DFT results

Crystal & Space group & System & Functional & Remark & Result \\
\hline
Pt$_2$AgAu & R3m, no. 160 & - & r²SCAN & - & energy above hull 37 meV/atom; cohesive energy 4.42 eV/atom; states at Fermi level 0.64 per eV per atom; unenhanced Sommerfeld coefficient 6.00 mJ/(mol K²); density 17.84 g/cm³; formation energy with spin-orbit coupling -0.012 eV/atom \\
Ru2Co2Ni & I4mm & - & PBEsol+DMFT & - & electronic heat capacity coefficient γ 30.210 mJ/(mol K²) \\
Ba$_4$I$_2$SeTe & P2/m, no. 10 & - & r2SCAN+rVV10 & - & isochoric heat capacity (50 K) 124.0 J/(mol K); isochoric heat capacity (100 K) 174.4 J/(mol K); isochoric heat capacity (200 K) 192.8 J/(mol K); isochoric heat capacity (298 K) 196.8 J/(mol K); isochoric heat capacity (600 K) 198.4 J/(mol K); isochoric heat capacity (1000 K) 199.2 J/(mol K) \\
Remeika phase La$_3$Ir$_4$Sn$_{13}$ & - & - & r²SCAN & - & energy above hull 0.0 meV/atom; cohesive energy 4.70 eV/atom; states at Fermi level 0.35 per eV per atom; unenhanced Sommerfeld coefficient 16.6 mJ/(mol K²); density 9.57 g/cm³; formation energy with spin-orbit coupling -0.556 eV/atom \\
NbRh$_2$Co & P4/mmm, no. 123 & - & PBEsol+DMFT & - & electronic heat capacity coefficient γ 8.384 mJ/(mol K²) \\
a-W-Zr (24 at.% Zr, balance W) & - & - & r²SCAN & a learned potential made the glass; some cells are partly ordered & vibrational entropy at 300 K 4.58 k_B per atom; zero-point energy 25.5 meV/atom \\
BaNi$_2$Ge & P6$_3$/mmc, no. 194 & - & PBEsol+DMFT & - & electronic heat capacity coefficient γ 9.428 mJ/(mol K²) \\
La3Rh2Si4 & C2/m & - & r²SCAN & - & energy above hull 53 meV/atom; cohesive energy 5.55 eV/atom; states at Fermi level 0.63 per eV per atom; unenhanced Sommerfeld coefficient 13.32 mJ/(mol K²); density 6.19 g/cm³ \\
Be5Fe & F-43m & -1.5% uniaxial strain along [001] & PBEsol+DMFT & - & electronic heat capacity coefficient γ 25.566 mJ/(mol K²) \\
MgYCu$_2$ & Fm$\bar{3}$m, no. 225 & - & GGA-PBEsol & - & lowest optical phonon at the zone centre (negative if imaginary) 81.81 cm⁻¹; mean linear thermal expansion coefficient at 300 K 15.87 10⁻⁶/K; mean Grüneisen parameter at 300 K 1.612; heat capacity at constant pressure at 300 K 99.52 J/(mol K); entropy at 298.15 K 153.36 J/(mol K) \\
Mg$_3$NiRu$_2$Sn$_3$ & P$\bar{6}$2m, no. 189 & - & r²SCAN & - & energy above hull 97 meV/atom; cohesive energy 3.71 eV/atom; states at Fermi level 0.44 per eV per atom; unenhanced Sommerfeld coefficient 9.36 mJ/(mol K²); density 7.43 g/cm³; formation energy with spin-orbit coupling -0.138 eV/atom \\
Y$_2$Ga$_2$Sn & Cmmm, no. 65 & - & r²SCAN & - & energy above hull 79 meV/atom; cohesive energy 4.16 eV/atom; states at Fermi level 0.47 per eV per atom; unenhanced Sommerfeld coefficient 5.55 mJ/(mol K²); density 6.23 g/cm³; formation energy with spin-orbit coupling -0.727 eV/atom \\